[PBEsol+DMFT] Ni2AlGa (P4/mmm, #123): electronic specific heat coefficient = 4.180 mJ/(mol K²)
[DFT-r2SCAN] SrFe2PAs (I4mm): lowest zone-centre optic mode frequency (negative when imaginary) = 115.7 cm⁻¹, average linear thermal expansion coefficient at 300 K = 11.08 ×10⁻⁶ K⁻¹, average Grüneisen parameter at 300 K = 1.292, Cp at 300 K = 114.35 J/(mol K), 298.15 K entropy = 140.70 J/(mol K)
[DFT-r2SCAN] Ti4WIr5 (P4/mmm, #123): energy above the ground-state hull = 71 meV atom⁻¹, cohesive energy per atom = 7.00 eV per atom, DOS(EF) = 0.80 per eV per atom, Sommerfeld parameter γ from the bare DOS at EF = 19.0 mJ/(mol K²), ρ = 14.94 g/cm³, ΔHf (incl. SOC) = -0.765 eV per atom
[DFT-r2SCAN] Hf6IrSe2 (P-62m): energy above the ground-state hull = 140 meV atom⁻¹, cohesive energy per atom = 6.35 eV per atom, DOS(EF) = 0.48 per eV per atom, Sommerfeld parameter γ from the bare DOS at EF = 10.26 mJ/(mol K²), ρ = 13.56 g/cm³, ΔHf (incl. SOC) = -0.755 eV per atom
[r2SCAN+U+rVV10] NaPbCu2Br6 (C2/c, #15): energy above the ground-state hull = 63 meV atom⁻¹, DOS(EF) = 0.21 per eV per atom, Sommerfeld parameter γ from the bare DOS at EF = 5.0 mJ/(mol K²), ρ = 4.77 g/cm³, ΔHf (incl. SOC) = -0.824 eV per atom
[DFT-r2SCAN] TaNi4Al5 (P4/mmm, #123): energy above the ground-state hull = 28 meV atom⁻¹, cohesive energy per atom = 5.06 eV per atom, DOS(EF) = 0.36 per eV per atom, Sommerfeld parameter γ from the bare DOS at EF = 8.6 mJ/(mol K²), ρ = 7.22 g/cm³, ΔHf (incl. SOC) = -0.605 eV per atom
[DFT-r2SCAN] NiV2Te4 (C2/m): energy above the ground-state hull = 52 meV atom⁻¹, cohesive energy per atom = 3.72 eV per atom, DOS(EF) = 0.29 per eV per atom, Sommerfeld parameter γ from the bare DOS at EF = 4.83 mJ/(mol K²), ρ = 6.85 g/cm³, ΔHf (incl. SOC) = -0.418 eV per atom
[DFT-r2SCAN] Ti2TaAl5 (Pmmm, #47): lowest zone-centre optic mode frequency (negative when imaginary) = 145.9 cm⁻¹, average linear thermal expansion coefficient at 300 K = 8.762 ×10⁻⁶ K⁻¹, average Grüneisen parameter at 300 K = 1.463, Cp at 300 K = 179.92 J/(mol K), 298.15 K entropy = 190.32 J/(mol K)